Calculations on triclinic ordered InTe0.5Se0.5 in No. 1 with rVV10 yield a unit cell volume (4 atoms) of 123.9 Å³.